Computed values

r²SCAN run on Sc₂Ni₃Al₉ (space group C2/c) finished: energy above the convex hull = 0.0 meV per atom, cohesive energy Ec = 4.47 eV atom⁻¹, DOS at EF = 0.41 per eV per atom, bare Sommerfeld coefficient = 13.6 mJ/(mol K²), density = 4.07 g/cm^3
PBEsol+DMFT run on Ta₄NiP (space group P4/mcc) finished: Sommerfeld coefficient γ = 10.560 mJ/(mol K²)
r²SCAN run on Lu5Co4Si14 (space group P21/c) finished: energy above the convex hull = 0.0 meV per atom, cohesive energy Ec = 5.21 eV atom⁻¹, DOS at EF = 0.27 per eV per atom, bare Sommerfeld coefficient = 14.7 mJ/(mol K²), density = 7.05 g/cm^3
r²SCAN+rVV10, harmonic run on LiSi₃As₃ (space group C2/m), element: Li finished: ratio of the frequencies just above and just below the lowest phonon gap in r2SCAN (1 for a gapless spectrum) = 1.06, ZPVE (r²SCAN) = 47.3 meV per atom, r²SCAN-calculated S_vib at 298 K = 186.9 J/(mol K), average vibrational frequency of Li (r2SCAN) = 256 cm^-1, ⟨F⟩_Li (r²SCAN) = 29 N/m, r2SCAN rms vibrational amplitude of Li per Cartesian direction at 0 K = 0.1058 Å
PBEsol+DMFT run on Sc₅RhPd₄ (space group P4/mmm) finished: Sommerfeld coefficient γ = 14.18 mJ/(mol K²)
PET-OMAD-S (machine-learned potential) run on InAlBSb3 (space group Cm) finished: wavenumber of the lowest-lying optical phonon at the Brillouin zone centre (negative if imaginary) = 48.28 cm^-1, orientation-averaged linear thermal expansion coefficient αL(300 K) = 4.605 ppm/°C, Grüneisen constant γ at 300 K = 0.565, isobaric heat capacity Cp at T = 300 K = 134.52 J/(mol K), entropy at 298.15 K = 203.64 J/(mol K)
PBEsol+DMFT run on TiCuZnAl (space group Pmmm) finished: Sommerfeld coefficient γ = 7.408 mJ/(mol K²)
r²SCAN run on Ba₄HfRu₃O₁₂ (space group R-3m) finished: lattice vibrational entropy at 50 K = 46 J/(mol K), lattice vibrational entropy at 100 K = 144 J/(mol K), lattice vibrational entropy at 200 K = 330 J/(mol K), lattice vibrational entropy at 298 K = 480 J/(mol K), lattice vibrational entropy at 600 K = 790 J/(mol K), lattice vibrational entropy at 1000 K = 1036 J/(mol K)
PBEsol+DMFT run on AgFeSnSe₄ (space group Imma), -1% biaxial strain in the (001) plane finished: Sommerfeld coefficient γ = 29.232 mJ/(mol K²)
r²SCAN run on Rb₂PaF₇ (space group C2/c) finished: molar heat capacity at constant volume at 50 K = 71 J/(mol K), molar heat capacity at constant volume at 100 K = 133 J/(mol K), molar heat capacity at constant volume at 200 K = 198 J/(mol K), molar heat capacity at constant volume at 298 K = 222 J/(mol K), molar heat capacity at constant volume at 600 K = 242 J/(mol K), molar heat capacity at constant volume at 1000 K = 247 J/(mol K)
r²SCAN run on Ti₄ON₃ (space group Pm-3m) finished: molar heat capacity at constant volume at 50 K = 13.6 J/(mol K), molar heat capacity at constant volume at 100 K = 56.0 J/(mol K), molar heat capacity at constant volume at 200 K = 118.4 J/(mol K), molar heat capacity at constant volume at 298 K = 152.0 J/(mol K), molar heat capacity at constant volume at 600 K = 185.6 J/(mol K), molar heat capacity at constant volume at 1000 K = 194.4 J/(mol K)
r²SCAN+rVV10 run on Zn-Ga-In-O glass (cation ratio Zn:Ga:In = 67:26:7) (remark: a learned potential made the glass) finished: vibrational entropy (300 K) = 2.73 k_B per atom, vibrational zero-point energy = 61.3 meV per atom
r²SCAN run on YFe6Ga6 (space group Immm) finished: lattice vibrational entropy at 50 K = 26 J/(mol K), lattice vibrational entropy at 100 K = 113 J/(mol K), lattice vibrational entropy at 200 K = 278 J/(mol K), lattice vibrational entropy at 298 K = 394 J/(mol K), lattice vibrational entropy at 600 K = 612 J/(mol K), lattice vibrational entropy at 1000 K = 776 J/(mol K)
r²SCAN run on Pd₆CuZn₅ (space group Cmmm) finished: energy above the convex hull = 0.0 meV per atom, cohesive energy Ec = 3.53 eV atom⁻¹, DOS at EF = 0.22 per eV per atom, bare Sommerfeld coefficient = 6.1 mJ/(mol K²), density = 10.32 g/cm^3
r²SCAN+rVV10 run on Cs4Bi2CdCl12 (space group R-3m) finished: lattice vibrational entropy at 50 K = 211 J/(mol K), lattice vibrational entropy at 100 K = 439 J/(mol K), lattice vibrational entropy at 200 K = 726 J/(mol K), lattice vibrational entropy at 298 K = 904 J/(mol K), lattice vibrational entropy at 600 K = 1231 J/(mol K), lattice vibrational entropy at 1000 K = 1472 J/(mol K)
PBEsol+DMFT run on rhombohedral LaCuO₃, +2.4% uniaxial strain along [0001] finished: Sommerfeld coefficient γ = 3.640 mJ/(mol K²)